Computed values

With mBEEF, we obtain for a bromine dopant on a sulfur site in CdZn2STe2 (Imm2, orthorhombic) (1 out of 5) (remark: doubtful: it includes the strain energy of another functional's geometry) a ΔE_sub of 1.12 eV. Calculations on a vacancy on the vanadium sublattice in scheelite-type yttrium vanadate (I4_1/a, tetragonal) (Δμ at the growth limit of lowest defect ΔHf) with r²SCAN with HSE06 band edges yield a formation energy with the Fermi level at midgap of 5.99 eV. With r²SCAN with HSE06 band edges, we obtain for a vacancy on the zinc sublattice in ordered ZnSe0.875S0.125 (F-43m, cubic) (Wyck. 16e, frac. coords [0.62, 0.62, 0.62]) an E_ZPL (electron capture, initial charge -1) of 1.47 eV, a relaxation energy E_rel (electron capture, initial charge -1) of 0.39 eV, an average phonon energy for electron capture in charge state -1 of 19 meV, a lower bound on the Huang–Rhys factor S for electron capture in charge state -1 of 20.6, a classical barrier height Eb for radiationless electron capture at defect charge -1 of 0.74 eV and a photoluminescence peak energy for radiative recombination of a conduction-band electron with the defect in charge state -1 of 1.08 eV. With r²SCAN+U+rVV10, we obtain for Mn2Br3F (C2/m, monoclinic) a layer exfoliation energy of 8.7 meV/Å^2, an exfoliation energy E_exf of 33 meV per atom, an exfoliation energy relative to a lower-energy bulk stacking of 10.3 meV/Å^2 and a monolayer IP of 6.79 eV. Calculations on SrTa2O6 (Pnma) with r²SCAN yield a 11 component of the elastic stiffness tensor in Voigt notation of 235 GPa, a 12 component of the elastic stiffness tensor in Voigt notation of 50.4 GPa, a 13 component of the elastic stiffness tensor in Voigt notation of 110 GPa, a 22 component of the elastic stiffness tensor in Voigt notation of 346 GPa, a 23 component of the elastic stiffness tensor in Voigt notation of 63.7 GPa and a 33 component of the elastic stiffness tensor in Voigt notation of 215 GPa. Calculations on Hg on Mg's site in Mg2HgSe3 (Cc) (site 4a at 0 0.08 0, in the growth that favours it most) with r²SCAN+rVV10 with HSE06 band edges yield a charge-state +2 formation energy (EF at the VB maximum) of -0.31 eV, a charge-state +1 formation energy (EF at the VB maximum) of 0.09 eV and a charge-state 0 formation energy (EF at the VB maximum) of 0.05 eV. With r²SCAN, we obtain for RuIr2Cu (P4/mmm, tetragonal) a volume-normalised absorption cross-section of a small spherical particle in water over 400–700 nm of 7.9 μm²/μm³ and a volume-normalised absorption cross-section of a small spherical particle in water over 700–1350 nm of 1.8 μm²/μm³. With r²SCAN, we obtain for Ni2PtAu (P4/nmm, tetragonal) a density of states at the Fermi level with spin-orbit coupling of 0.95 per eV per atom.